Simulation summary

Task: estimate the r2SCAN+rVV10 result for BiHO6Se2 (Cmc2_1, no. 36).
Answer: exfoliation energy per unit area 9.8 meV Å⁻², energy cost per atom of exfoliating a layer 19 meV per atom and exfoliation energy E_exf referenced to a more stable stacking sequence 11.4 meV Å⁻²

Q: What does r2SCAN+rVV10 give for AuInSe2 (P-42_1m, no. 113)?
A: The exfoliation energy per unit area is 22.4 meV Å⁻², the energy cost per atom of exfoliating a layer is 95 meV per atom and the monolayer ionization energy is 6.39 eV.

Q: What does r2SCAN+rVV10 give for CdI2O2Pb2 (C2/m, no. 12)?
A: The exfoliation energy per unit area is 22.0 meV Å⁻², the energy cost per atom of exfoliating a layer is 79 meV per atom, the monolayer ionization energy is 5.89 eV and the monolayer electron affinity χ is 2.93 eV.

Task: estimate the r2SCAN+rVV10 result for PbHI3 (P-1).
Answer: exfoliation energy per unit area 11.5 meV Å⁻², energy cost per atom of exfoliating a layer 51 meV per atom and monolayer ionization energy 6.30 eV